Simulation summary

1. Sr2DyNbO6 (P21/c): r2SCAN mean Bader basin volume V_Bader of Sr 16.5 Å^3, mean Bader basin volume V_Bader of Dy 13.1 Å^3, mean Bader basin volume V_Bader of Nb 8.8 Å^3, mean Bader basin volume V_Bader of O 14.3 Å^3
2. Br10CoY6 (#2): r²SCAN+rVV10 mean Bader basin volume V_Bader of Y 16.3 Å^3, mean Bader basin volume V_Bader of Co 31.4 Å^3, mean Bader basin volume V_Bader of Br 38.0 Å^3
3. Mn2NiTe2 (#72): r²SCAN+rVV10 mean Bader basin volume V_Bader of Ni 12.9 Å^3, mean Bader basin volume V_Bader of Mn 13.5 Å^3, mean Bader basin volume V_Bader of Te 30.1 Å^3
4. BaO8Si3Zn (#2): r2SCAN mean Bader basin volume V_Bader of Ba 25.8 Å^3, mean Bader basin volume V_Bader of Zn 11.4 Å^3, mean Bader basin volume V_Bader of Si 2.8 Å^3, mean Bader basin volume V_Bader of O 17.8 Å^3